Formula	Space group	Functional	Unit cell volume [Å³]	Number of formula units Z
Al2Te2S3	C2/m, #12	HSE06+D3	370.8	2